{"compound": "C3FeTi4", "space_group": "Pmma, orthorhombic", "system": "double counting: fixed, bands: pbesol, kelvin: 600", "method": "PBEsol+DMFT at 600 K with a fixed double counting", "magnetic-ion character at the poorer band edge in DMFT, set to 0 if gapless or if a wide band determines the gap [%]": 0.00}
{"compound": "CNiRh2Zn", "space_group": "P4/mmm, tetragonal", "method": "HISS", "minimum optical phonon frequency ω_min at the Γ point (imaginary modes negative) [cm^-1]": 107.5}
{"compound": "Sn2Ta3V3", "space_group": "R32, rhombohedral", "method": "r2SCAN", "nearest-neighbour bond length d(Ta–V) [Å]": 2.57, "nearest-neighbour bond length d(V–Sn) [Å]": 2.84}
{"compound": "NiAl2Cl8 (nickel(II) tetrachloroaluminate)", "space_group": "C2/c, monoclinic", "method": "r2SCAN+U+rVV10", "B/G": 1.69, "longitudinal sound velocity vL [km/s]": 3.08, "vt [km/s]": 1.77, "mean acoustic wave velocity [km/s]": 1.97, "T_Debye [K]": 202, "κph,min [W/m-K]": 0.44}
{"compound": "Al3As2CuSe2", "space_group": "P-4m2, tetragonal", "method": "r2SCAN", "vib. free energy (50 K) [meV/atom]": 39, "vib. free energy (100 K) [meV/atom]": 36, "vib. free energy (200 K) [meV/atom]": 19, "vib. free energy (298 K) [meV/atom]": -7, "vib. free energy (600 K) [meV/atom]": -129, "vib. free energy (1000 K) [meV/atom]": -350}
{"compound": "ordered InAs0.5P0.5", "space_group": "P-4m2, tetragonal", "system": "P antisite on the In site (PIn), in the growth that favours it most", "method": "r2SCAN+rVV10 with HSE06 band edges", "charge-state +2 formation energy (EF at the VB maximum) [eV]": 0.53, "charge-state +1 formation energy (EF at the VB maximum) [eV]": 1.17, "charge-state 0 formation energy (EF at the VB maximum) [eV]": 1.98, "charge-state -1 formation energy (EF at the VB maximum) [eV]": 3.46}
{"compound": "Zr6RhTe2", "space_group": "P-62m", "method": "r2SCAN", "ρ [g cm⁻³]": 7.69, "ΔE vs. competing phases [meV/atom]": -39, "cohesive energy (E_coh) [eV per atom]": 5.63, "density of states at the Fermi level [per eV per atom]": 0.60}
{"compound": "Tl2Ni(H2P2O7)2·2H2O", "space_group": "P-1, triclinic", "system": "at 300 K", "method": "r2SCAN+U+rVV10", "upper cut-off frequency enclosing 50% of the integrated spectral thermal conductivity κ(ω) for 100 nm grains [cm^-1]": 57, "upper cut-off frequency enclosing 90% of the integrated spectral thermal conductivity κ(ω) for 100 nm grains [cm^-1]": 355}
{"compound": "Na2SO3", "space_group": "P-3", "system": "(0001) surface", "method": "r2SCAN", "surface IP [eV]": 4.46}
{"compound": "Cl7CsK2Sr2", "space_group": "C2/m, monoclinic", "method": "r2SCAN+rVV10", "nearest-neighbour bond length d(Sr–Cl) [Å]": 2.79, "nearest-neighbour bond length d(K–Cl) [Å]": 2.98, "nearest-neighbour bond length d(Cs–Cl) [Å]": 3.84}
{"compound": "KGdP4O12", "space_group": "P21", "method": "r2SCAN", "VB effective density of states at 300 K [cm^-3]": 5.1e+20, "splitting between the top valence band and the next same-spin band [eV]": 0.00, "energy separation between the spin-up and spin-down valence-band maxima [eV]": 0.01}
{"compound": "ordered Ba0.25Sr0.75", "space_group": "P4/mmm, tetragonal", "method": "r2SCAN", "EFG asymmetry (Ba)": 0.00}
{"compound": "SrHf7O15", "space_group": "P-1", "method": "r2SCAN shifted to the HSE06 gap", "RI (long-wavelength limit)": 2.04, "high-frequency dielectric constant": 4.17, "n(589 nm)": 2.07, "optical anisotropy Δn in the long-wavelength limit": 0.029, "birefringence Δn at 589 nm": 0.031, "Abbe no.": 48}
{"compound": "NaPF6 (sodium hexafluorophosphate)", "space_group": "Fm-3m, cubic", "method": "r2SCAN", "remark": "has imaginary modes", "minimum phonon frequency (negative if imaginary) [cm^-1]": -40, "highest phonon frequency ω_max [cm^-1]": 918, "highest zone-center longitudinal optical phonon frequency [cm^-1]": 918}
{"compound": "SnF3(100) on an InAs(100) substrate", "method": "r2SCAN+rVV10 with HSE06 band edges", "valence band offset (film relative to the substrate) [eV]": -3.22, "conduction band offset (film relative to the substrate) [eV]": 0.456}
{"compound": "Ru4SbSc3", "space_group": "R-3m, rhombohedral", "method": "r2SCAN", "B0 [GPa]": 170}
{"compound": "GaLa2Pd4Sb3", "space_group": "P-4m2, tetragonal", "method": "r2SCAN", "elastic constant C11 [GPa]": 148, "elastic constant C12 [GPa]": 66.3, "elastic constant C13 [GPa]": 91.2, "elastic constant C33 [GPa]": 140, "elastic constant C66 [GPa]": 30.0}
{"compound": "C4H12FNO4Os", "space_group": "Aem2", "method": "r2SCAN+rVV10", "average volume per atom [Å³/atom]": 9.1}
{"compound": "CoRh5V6", "space_group": "Immm, orthorhombic", "method": "r2SCAN", "mean V Bader volume [Å3]": 9.9, "mean Co Bader volume [Å3]": 13.3, "mean Rh Bader volume [Å3]": 17.2}
{"compound": "Ca5V3O12(O2)", "space_group": "P63/m", "method": "r2SCAN", "Fermi-level DOS projected onto Ca 3d orbitals (per eV per Ca atom)": 0.010, "Fermi-level DOS projected onto V 3d orbitals (per eV per V atom)": 0.001, "Fermi-level DOS projected onto O 2p orbitals (per eV per O atom)": 0.073}
{"compound": "Ag5F8In", "space_group": "C2/m, monoclinic", "system": "hole transport", "method": "HSE06 + spin-orbit coupling", "remark": "The holes are so heavy that they may hop rather than move in bands, which the calculation assumes", "Seebeck coefficient at 300 K and a carrier concentration of 1e+18 cm⁻³ [μV/K]": 730, "Seebeck coefficient at 300 K and a carrier concentration of 1e+19 cm⁻³ [μV/K]": 532, "Seebeck coefficient at 300 K and a carrier concentration of 1e+20 cm⁻³ [μV/K]": 334, "Seebeck coefficient at 300 K and a carrier concentration of 1e+21 cm⁻³ [μV/K]": 145}
{"compound": "amorphous Ga28Sb12Se60 (at.%)", "method": "r2SCAN+rVV10", "remark": "a learned potential made the glass", "mass density [g cm⁻³]": 4.874, "Young modulus [GPa]": 29.892, "average number of nearest neighbors per atom": 3.027, "average bond length [Å]": 2.496, "E_form [eV per atom]": -0.479}
{"compound": "(010)-oriented CaPdSi surface", "space_group": "P21/c, monoclinic", "system": "CaPdSi termination above CaPdSi", "method": "r2SCAN", "surface energy per unit area [J/m2]": 1.11}
{"compound": "AgRbTe3Zr", "space_group": "P21/m, monoclinic", "method": "r2SCAN+rVV10", "Vzz(Zr) [×10²¹ V/m²]": -4.50, "EFG asymmetry (Zr)": 0.16, "magnitude of CQ(Zr) [MHz]": 19.2, "highest pure quadrupole resonance frequency of zirconium [MHz]": 5.72}
{"compound": "5H-CaAlSi", "space_group": "P-6m2", "method": "r2SCAN", "average volume per atom [Å³/atom]": 22.2}
{"compound": "S3SrTe", "space_group": "P21/m, monoclinic", "method": "r2SCAN+rVV10", "Vzz(Sr) [×10²¹ V/m²]": -4.26, "EFG asymmetry (Sr)": 0.00, "magnitude of CQ(Sr) [MHz]": 31.4, "highest pure quadrupole resonance frequency of strontium [MHz]": 5.24, "Vzz(Te) [×10²¹ V/m²]": -17.1, "EFG asymmetry (Te)": 0.18}
{"compound": "BiGaNi2Zr2", "space_group": "I-42d, tetragonal", "system": "at 600 K", "method": "r2SCAN", "median mean free path of heat carriers [nm]": 27, "κ-weighted median phonon speed [km/s]": 2.7, "median τph (heat carriers) [ps]": 9.2}
{"compound": "C14H18N12NiO8", "space_group": "P-1, triclinic", "method": "r2SCAN+rVV10", "calculated smallest direct gap [eV]": 2.14}
{"compound": "(100)-oriented La6P2SSe3 surface", "space_group": "C2/m, monoclinic", "system": "La2SeS termination above La2PSe", "method": "r2SCAN+rVV10", "E_vac − EF [eV]": 2.19}
{"compound": "Co2HfSc", "space_group": "Fm-3m, cubic", "method": "r2SCAN", "CIELAB lightness L*": 73, "a*": -1, "CIELAB yellow-blue coordinate b*": -5, "CIELAB chroma C*": 5}
{"compound": "C5H6S4", "space_group": "C2/c", "method": "r2SCAN+rVV10", "energy above the hull (EAH) [meV/atom]": 136, "cohesive energy (E_coh) [eV per atom]": 4.32, "ρ [g cm⁻³]": 1.67}
{"compound": "As2BiTe3Y6", "space_group": "C2/m, monoclinic", "method": "r2SCAN+rVV10", "CIELAB lightness L*": 59, "a*": 1, "CIELAB yellow-blue coordinate b*": -7, "CIELAB chroma C*": 7}